Calculated properties

Q: What does r²SCAN+rVV10 give for tetragonal Al1 Se2 Tl1 (space group I4/mcm, tetragonal)?
A: The distance to the convex hull is 0.0 meV atom⁻¹, the crystal binding energy relative to isolated atoms is 3.75 eV/atom, the calculated density is 6.25 g cm⁻³ and the formation energy with SOC is -0.840 eV/atom.